Simulation summary

At the DFT (r2SCAN) level, Ti2ZrC (Pmmn, orthorhombic) shows a formation energy of -0.5 eV per atom.

According to BEEF-vdW, SrAu2Ga2 (P4/nmm) (remark: doubtful: it includes the strain energy of another functional's geometry) has a formation energy of -0.5 eV per atom.

According to DFT (r2SCAN), YCeN2 (R-3m, rhombohedral) has a formation energy of -1.8 eV per atom.

According to DFT (r2SCAN), a random alloy of Nb0.25Tb0.75B2 (P6/mmm) has a formation energy of -0.7 eV per atom.

At the DFT (r2SCAN) level, BaC2 (barium carbide) (I4/mcm, tetragonal) shows a formation energy of 0.0 eV per atom. When BaC2 (I4/mmm) is measured, the formation enthalpy is -74.9 kJ/mol (298.15 K).

At the r2SCAN+U level, ZrCoSbO6 (P42nm, tetragonal) shows a formation energy of -2.2 eV per atom.

At the DFT (PBEsol) level, Au2AgNaSe2 (C2/m, monoclinic) shows a formation energy of -0.3 eV per atom.

At the DFT (r2SCAN) level, AuCuPt2 (C2/m, monoclinic) shows a formation energy of -0.1 eV per atom.

At the hybrid DFT (HSE06) level, GaAuTe2 (P1, triclinic) (remark: doubtful: it relaxed to a cell whose proportions differ from the given one's by over 8%) shows a formation energy of -0.3 eV per atom.

According to rVV10, SiS2F5 (C2/m, monoclinic) has a formation energy of -2.1 eV per atom.

According to r2SCAN+rVV10, CdMg2S3 (Cmc21, orthorhombic) has a formation energy of -1.4 eV per atom.

According to DFT (r2SCAN), Ba5Au(PO4)3 (P63/m) has a formation energy of -3.0 eV per atom.

At the DFT (r2SCAN) level, Zn2MgSr2O5 (C2/m, monoclinic) shows a formation energy of -2.4 eV per atom.

At the MACE-MPA-0 (machine-learned potential) level, AgLaO3 (Ama2, orthorhombic) shows a formation energy of -1.9 eV per atom.

According to DFT (r2SCAN), In2HfMg (P4/mmm, tetragonal) has a formation energy of -0.2 eV per atom.

According to DFT (r2SCAN), Li3GaH (Pm-3m) has a formation energy of -0.2 eV per atom.

At the hybrid DFT (HSE06) level, Ru3Ir3Nb2 (P-6m2, hexagonal) (SL with (m, n) = (1, 1)) (remark: doubtful: it includes the strain energy of another functional's geometry) shows a formation energy of -0.5 eV per atom.

At the LAK level, SrGeS2 (P4/mmm, tetragonal) shows a formation energy of -1.2 eV per atom.

According to DFT (r2SCAN), TlLaCr2O8 (P4/nnc) has a formation energy of -2.2 eV per atom.

At the DFT (r2SCAN) level, Cu2HfO3 (P21/c) shows a formation energy of -2.1 eV per atom.

At the r2SCAN+rVV10 level, C14H10N4O6 (P21/c, monoclinic) shows a formation energy of -0.2 eV per atom.

At the DFT (r2SCAN) level, Eu2LiGe3 (Pnnm, orthorhombic) shows a formation energy of -0.7 eV per atom.

According to DFT (r2SCAN), Pt3Fe5 (Cmmm, orthorhombic) has a formation energy of -0.2 eV per atom.

At the DFT (r2SCAN) level, Ti3WRh2 (P4/mmm) shows a formation energy of -0.6 eV per atom.

At the rVV10 level, SnZrS2Te2 (Cm, monoclinic) shows a formation energy of -0.7 eV per atom.

At the DFT (PBEsol) level, Co2PaY2 (C2/c, monoclinic) shows a formation energy of -0.3 eV per atom.

According to DFT (PBEsol), InAg2Ce (P42/mmc, tetragonal) has a formation energy of 0.0 eV per atom.

At the DFT (r2SCAN) level, CuDyGe (P63mc, hexagonal) shows a formation energy of -0.8 eV per atom.

At the DFT (r2SCAN) level, Ni2Fe3AlO8 (Imma) shows a formation energy of -1.8 eV per atom.

At the rMS-RPBEl level, NbMoPtAl5 (Pmm2) shows a formation energy of -0.5 eV per atom.

At the DFT (PBEsol) level, In2Zr4N (I41/amd, tetragonal) shows a formation energy of -0.8 eV per atom.

At the r2SCAN+rVV10 level, NaCHN4·H2O (Pmma, orthorhombic) shows a formation energy of -0.4 eV per atom.